Formula & Space group & Method & Result & lab value \\
\hline
KNbSeBr$_{4}$ & #5 & r2SCAN+rVV10 & density 4.04 g/cm³; energy above competing phases 43 meV/atom; cohesive energy 3.57 eV/atom & - \\
intermetallic Ac$_{2}$AuAl & #225 & r²SCAN & density 9.08 g/cm³; energy above competing phases 129 meV/atom; cohesive energy 4.02 eV/atom; states at Fermi level 0.52 per eV per atom & - \\
CuZr3S6 & P1 & r²SCAN & density 4.16 g/cm³; cohesive energy 5.45 eV/atom; states at Fermi level 0.327 per eV per atom & - \\
CaSnO$_{2}$(OH)$_{2}$ & #14 & r2SCAN+rVV10 & density 4.58 g/cm³; cohesive energy 4.72 eV/atom & - \\
ZnBeSi$_{2}$O$_{6}$ & #148 & r2SCAN+rVV10 & density 3.00 g/cm³; energy above competing phases 78 meV/atom; cohesive energy 5.94 eV/atom & - \\
intermetallic Ni$_{2}$PdBe$_{2}$ & #139 & r²SCAN & density 8.02 g/cm³; energy above competing phases 57 meV/atom; cohesive energy 4.57 eV/atom; states at Fermi level 0.46 per eV per atom & - \\
Zn2Fe2S5 & P1 & r²SCAN & density 3.61 g/cm³; energy above competing phases 76 meV/atom; cohesive energy 3.66 eV/atom & - \\
intermetallic Ni$_{2}$Pd$_{4}$CuZn & #139 & r²SCAN & density 10.50 g/cm³; cohesive energy 4.05 eV/atom; states at Fermi level 0.622 per eV per atom & - \\
potassium sodium indium oxide KNa$_{3}$In$_{4}$O$_{8}$ & #166 & r²SCAN & density 5.62 g/cm³; cohesive energy 4.10 eV/atom & - \\
TiNBr & #29 & r2SCAN+rVV10 & density 3.43 g/cm³; energy above competing phases 156 meV/atom; cohesive energy 5.22 eV/atom & - \\
CsAuI$_{2}$Cl & #139 & r²SCAN & density 5.29 g/cm³; energy above competing phases 4 meV/atom; cohesive energy 2.56 eV/atom & - \\
rubidium cobalt oxide Rb$_{2}$CoO$_{3}$ & #12 & r2SCAN+U & density 3.93 g/cm³; energy above competing phases 26 meV/atom & - \\
tetragonal BaO$_{2}$ & - & r2SCAN+rVV10 & density 5.74 g/cm³; energy above competing phases -218 meV/atom; cohesive energy 4.81 eV/atom & density = 5.43 g/cm³ (tetragonal) \\
scandium titanium aluminum carbide Sc$_{2}$TiAlC$_{4}$ & #71 & r²SCAN & density 4.02 g/cm³; cohesive energy 6.37 eV/atom; states at Fermi level 0.37 per eV per atom & - \\
VCr$_{2}$B$_{2}$C & #65 & r²SCAN & density 6.08 g/cm³; energy above competing phases 13 meV/atom; cohesive energy 5.75 eV/atom; states at Fermi level 0.44 per eV per atom & - \\
scandium mercury carbide Sc$_{3}$Hg$_{4}$C & #166 & r²SCAN & density 9.66 g/cm³; energy above competing phases 25 meV/atom; cohesive energy 3.13 eV/atom; states at Fermi level 0.75 per eV per atom & - \\
rubidium copper titanium selenide Rb$_{2}$Cu$_{2}$TiSe$_{4}$ & #16 & r²SCAN & density 4.75 g/cm³; energy above competing phases 27 meV/atom; cohesive energy 3.77 eV/atom & - \\
Cr$_{2}$SeS & #21 & r²SCAN & density 4.20 g/cm³; cohesive energy 3.79 eV/atom & - \\
lithium gallium bromide LiGaBr$_{4}$ & #63 & rev-vdW-DF2 & density 3.96 g/cm³; energy above competing phases 19 meV/atom & - \\
sodium niobium sulfide NaNbS$_{2}$ & #194 & GGA-PBE & density 4.13 g/cm³; cohesive energy 4.79 eV/atom & - \\
AgPb2Au3S4 & P-1 & optB86b-vdW & density 8.57 g/cm³; energy above competing phases 38 meV/atom & - \\
Pb$_{5}$Bi$_{2}$O$_{4}$F$_{8}$ & #44 & r2SCAN+rVV10 & density 8.59 g/cm³; energy above competing phases 84 meV/atom; cohesive energy 4.11 eV/atom & - \\
CdSeO$_{3}$ & #167 & r²SCAN & density 5.481 g/cm³; mean distance to the nearest neighbour 1.912 Å; lattice constant a 5.597 Å; lattice constant c 16.04 Å; mean distance from the Se site to its 3 nearest neighbours 1.811 Å & - \\
potassium iron fluoride K$_{3}$Fe$_{5}$F$_{15}$ & #55 & r2SCAN+U+rVV10 & density 3.56 g/cm³; energy above competing phases 13 meV/atom; states at Fermi level 0.16 per eV per atom & - \\
benitoite-type BaTiGe$_{3}$O$_{9}$ & - & r²SCAN & density 4.42 g/cm³; energy above competing phases 19 meV/atom; cohesive energy 5.54 eV/atom & - \\
cesium barium iodide Cs$_{2}$Ba$_{3}$I$_{8}$ & #166 & GGA-PBE & density 3.14 g/cm³; energy above competing phases 48 meV/atom; cohesive energy 3.06 eV/atom & - \\
intermetallic Th$_{4}$In$_{3}$ & #220 & r²SCAN & density 9.64 g/cm³; cohesive energy 4.65 eV/atom; states at Fermi level 0.982 per eV per atom & - \\
B$_{3}$O$_{4}$Cl & #4 & r2SCAN+rVV10 & density 1.93 g/cm³; energy above competing phases 37 meV/atom; cohesive energy 6.26 eV/atom & - \\
Ag$_{2}$PbSeI$_{2}$ & #160 & r²SCAN & density 6.41 g/cm³; energy above competing phases 51 meV/atom; cohesive energy 2.66 eV/atom & - \\
silver phosphide AgP$_{2}$ & #14 & r²SCAN & density 4.78 g/cm³; energy above competing phases 20 meV/atom; cohesive energy 3.24 eV/atom & density = 5.01 g/cm³ \\
calcium germanide Ca$_{5}$Ge & #140 & GGA-PBE & density 2.15 g/cm³; energy above competing phases 155 meV/atom; cohesive energy 2.37 eV/atom; states at Fermi level 0.64 per eV per atom & - \\
scandium magnesium gallium carbide Sc$_{2}$MgGaC & #123 & r²SCAN & density 3.75 g/cm³; energy above competing phases 68 meV/atom; cohesive energy 4.54 eV/atom; states at Fermi level 0.53 per eV per atom & - \\